Calculated properties

r²SCAN predicts that TiCoSi (P-62m) has an energy above the convex hull of 115 meV atom⁻¹, a cohesive energy (E_coh) of 5.34 eV per atom, an electronic density of states at the Fermi level N(EF) of 0.28 per eV per atom, a bare electronic specific heat coefficient γ of 2.01 mJ/(mol K²) and a crystallographic density Dx of 5.83 g/cc. r²SCAN predicts that LaAg2Sn2 (P4/nmm) has an energy above the convex hull of 26 meV atom⁻¹, a cohesive energy (E_coh) of 3.69 eV per atom, an electronic density of states at the Fermi level N(EF) of 0.44 per eV per atom, a bare electronic specific heat coefficient γ of 5.20 mJ/(mol K²), a crystallographic density Dx of 7.98 g/cc and a DFT+SOC formation energy of -0.450 eV per atom. r²SCAN gives monoclinic Ni2Ca2Si (C2/c, #15) an energy above the convex hull of 19 meV atom⁻¹, a cohesive energy (E_coh) of 4.05 eV per atom, an electronic density of states at the Fermi level N(EF) of 0.51 per eV per atom, a bare electronic specific heat coefficient γ of 6.00 mJ/(mol K²) and a crystallographic density Dx of 4.03 g/cc. r²SCAN gives MgPdPt4As (P4/mmm) an energy above the convex hull of 7 meV atom⁻¹, a cohesive energy (E_coh) of 5.01 eV per atom, an electronic density of states at the Fermi level N(EF) of 0.31 per eV per atom, a bare electronic specific heat coefficient γ of 5.04 mJ/(mol K²), a crystallographic density Dx of 14.77 g/cc and a DFT+SOC formation energy of -0.489 eV per atom. r2SCAN+rVV10 gives tetragonal La5SbS4 (I4/mmm, #139) an energy above the convex hull of 68 meV atom⁻¹, a cohesive energy (E_coh) of 5.83 eV per atom, an electronic density of states at the Fermi level N(EF) of 0.47 per eV per atom, a bare electronic specific heat coefficient γ of 11.1 mJ/(mol K²), a crystallographic density Dx of 5.75 g/cc and a DFT+SOC formation energy of -2.209 eV per atom. r²SCAN gives tetragonal Pd6CrMo (P4/mmm, #123) an energy above the convex hull of 21 meV atom⁻¹, a cohesive energy (E_coh) of 4.32 eV per atom, an electronic density of states at the Fermi level N(EF) of 0.41 per eV per atom, a bare electronic specific heat coefficient γ of 7.68 mJ/(mol K²) and a crystallographic density Dx of 10.99 g/cc. r²SCAN predicts that monoclinic GaPtCr (Cm, #8) has an energy above the convex hull of 112 meV atom⁻¹, a cohesive energy (E_coh) of 4.45 eV per atom, an electronic density of states at the Fermi level N(EF) of 0.32 per eV per atom, a bare electronic specific heat coefficient γ of 2.25 mJ/(mol K²), a crystallographic density Dx of 12.02 g/cc and a DFT+SOC formation energy of -0.429 eV per atom. r²SCAN gives tetragonal CuBa2N2 (I4/mmm, #139) an energy above the convex hull of 80 meV atom⁻¹, a cohesive energy (E_coh) of 3.98 eV per atom, an electronic density of states at the Fermi level N(EF) of 0.30 per eV per atom, a bare electronic specific heat coefficient γ of 3.60 mJ/(mol K²) and a crystallographic density Dx of 5.66 g/cc. r²SCAN gives tetragonal Nb21Ta8 (I4/m, #87) an energy above the convex hull of 2 meV atom⁻¹, a cohesive energy (E_coh) of 6.85 eV per atom, an electronic density of states at the Fermi level N(EF) of 1.35 per eV per atom, a bare electronic specific heat coefficient γ of 92.2 mJ/(mol K²), a crystallographic density Dx of 10.8 g/cc and a DFT+SOC formation energy of -0.004 eV per atom. r²SCAN gives tetragonal AgMg4 (I4/m, #87) an energy above the convex hull of 34 meV atom⁻¹, a cohesive energy (E_coh) of 2.02 eV per atom, an electronic density of states at the Fermi level N(EF) of 0.29 per eV per atom, a bare electronic specific heat coefficient γ of 3.40 mJ/(mol K²) and a crystallographic density Dx of 3.31 g/cc. r²SCAN gives Ca2PdPt3Ge4 (P-4m2) an energy above the convex hull of 0.0 meV atom⁻¹, a cohesive energy (E_coh) of 4.90 eV per atom, an electronic density of states at the Fermi level N(EF) of 0.43 per eV per atom, a bare electronic specific heat coefficient γ of 10.1 mJ/(mol K²), a crystallographic density Dx of 9.40 g/cc and a DFT+SOC formation energy of -0.808 eV per atom. r2SCAN+rVV10 predicts that tetragonal Ag2TlCs2Br7 (I4/mmm, #139) has an energy above the convex hull of 40 meV atom⁻¹, a cohesive energy (E_coh) of 2.77 eV per atom, an electronic density of states at the Fermi level N(EF) of 0.18 per eV per atom, a bare electronic specific heat coefficient γ of 5.0 mJ/(mol K²), a crystallographic density Dx of 5.22 g/cc and a DFT+SOC formation energy of -1.030 eV per atom. r²SCAN predicts that trigonal AuNi2Ti3 (P-3m1, #164) has an energy above the convex hull of 48 meV atom⁻¹, a cohesive energy (E_coh) of 4.85 eV per atom, an electronic density of states at the Fermi level N(EF) of 0.60 per eV per atom, a bare electronic specific heat coefficient γ of 8.46 mJ/(mol K²), a crystallographic density Dx of 8.85 g/cc and a DFT+SOC formation energy of -0.410 eV per atom. r2SCAN+rVV10 predicts that monoclinic BaGeP (P21/m, #11) has an energy above the convex hull of 64 meV atom⁻¹, a cohesive energy (E_coh) of 4.11 eV per atom, an electronic density of states at the Fermi level N(EF) of 0.40 per eV per atom, a bare electronic specific heat coefficient γ of 2.85 mJ/(mol K²) and a crystallographic density Dx of 4.51 g/cc. r²SCAN predicts that hexagonal Cu3NiCa2 (P63/mmc, #194) has an energy above the convex hull of 36 meV atom⁻¹, a cohesive energy (E_coh) of 3.49 eV per atom, an electronic density of states at the Fermi level N(EF) of 0.52 per eV per atom, a bare electronic specific heat coefficient γ of 7.38 mJ/(mol K²) and a crystallographic density Dx of 5.51 g/cc. r²SCAN gives Co6Ge2C (P4/mmm) an energy above the convex hull of 173 meV atom⁻¹, a cohesive energy (E_coh) of 4.73 eV per atom, an electronic density of states at the Fermi level N(EF) of 0.45 per eV per atom, a bare electronic specific heat coefficient γ of 9.54 mJ/(mol K²) and a crystallographic density Dx of 8.68 g/cc. r²SCAN gives orthorhombic Ag10SrBa (Pmmm, #47) an energy above the convex hull of 0.0 meV atom⁻¹, a cohesive energy (E_coh) of 2.88 eV per atom, an electronic density of states at the Fermi level N(EF) of 0.40 per eV per atom, a bare electronic specific heat coefficient γ of 11.3 mJ/(mol K²) and a crystallographic density Dx of 8.15 g/cc. r²SCAN gives tetragonal Ga3ZnMg4 (P4/mmm, #123) an energy above the convex hull of 63 meV atom⁻¹, a cohesive energy (E_coh) of 2.21 eV per atom, an electronic density of states at the Fermi level N(EF) of 0.32 per eV per atom, a bare electronic specific heat coefficient γ of 6.08 mJ/(mol K²) and a crystallographic density Dx of 4.23 g/cc. r²SCAN predicts that Mg2NiIr (Fm-3m) has an energy above the convex hull of 62 meV atom⁻¹, a cohesive energy (E_coh) of 4.05 eV per atom, an electronic density of states at the Fermi level N(EF) of 0.40 per eV per atom, a bare electronic specific heat coefficient γ of 3.80 mJ/(mol K²), a crystallographic density Dx of 8.75 g/cc and a DFT+SOC formation energy of -0.236 eV per atom. r²SCAN predicts that HfReSi (P-62m) has an energy above the convex hull of 0.0 meV atom⁻¹, a cohesive energy (E_coh) of 7.03 eV per atom, an electronic density of states at the Fermi level N(EF) of 0.22 per eV per atom, a bare electronic specific heat coefficient γ of 1.56 mJ/(mol K²), a crystallographic density Dx of 13.89 g/cc and a DFT+SOC formation energy of -0.827 eV per atom. r²SCAN predicts that hexagonal Ga3RuSc2 (P63/mmc, #194) has an energy above the convex hull of 0.0 meV atom⁻¹, a cohesive energy (E_coh) of 4.52 eV per atom, an electronic density of states at the Fermi level N(EF) of 0.59 per eV per atom, a bare electronic specific heat coefficient γ of 8.34 mJ/(mol K²) and a crystallographic density Dx of 6.66 g/cc. r²SCAN gives Y4Ni10Ga21 (C2/m) an energy above the convex hull of 18 meV atom⁻¹, a cohesive energy (E_coh) of 4.03 eV per atom, an electronic density of states at the Fermi level N(EF) of 0.28 per eV per atom, a bare electronic specific heat coefficient γ of 23.5 mJ/(mol K²) and a crystallographic density Dx of 7.56 g/cc. r²SCAN predicts that orthorhombic Co2ZrY2 (Immm, #71) has an energy above the convex hull of 101 meV atom⁻¹, a cohesive energy (E_coh) of 4.75 eV per atom, an electronic density of states at the Fermi level N(EF) of 0.84 per eV per atom, a bare electronic specific heat coefficient γ of 9.85 mJ/(mol K²) and a crystallographic density Dx of 6.21 g/cc. r²SCAN gives rhombohedral Ir6V7 (R-3m, #166) an energy above the convex hull of 258 meV atom⁻¹, a cohesive energy (E_coh) of 6.14 eV per atom, an electronic density of states at the Fermi level N(EF) of 0.71 per eV per atom, a bare electronic specific heat coefficient γ of 21.6 mJ/(mol K²), a crystallographic density Dx of 13.29 g/cc and a DFT+SOC formation energy of -0.348 eV per atom.